First-principles data

## MgPt3 in I4/mmm, neutral missing magnesium atom, supercell of 32 atoms
LDA results
density of states within about 0.4 eV of the Fermi energy: 0.754 states/eV per atom